DFT results

Compound	Symmetry	Case	Theory	Lowest optical-branch frequency at the BZ center (negative for an imaginary mode) [1/cm]
Ba2LaNbO6	C2/m	+1% uniaxial strain along [100]	LC-ωPBE	43.24